Calculated properties

AgCuGa2O4 (P-6m2), at 1.5 GPa
functional: DFT-r2SCAN
frequency of the lowest Γ-point optical mode (negative values denote imaginary frequencies): 42.83 cm-1